When Hf3Mo (Immm) is calculated with DFT (PBEsol), the bulk modulus is 129 GPa. We ran PET-OMAD-S+D3(BJ) (machine-learned potential) on VSe2H (R3m) and found that its elastic constant C44 is 34.11 GPa and its Poisson's ratio (Hill average) is 0.244.